compound	space group	method	cell volume (Z = 1) [Å³]
PtAu2	P-3m1	r2SCAN	50.00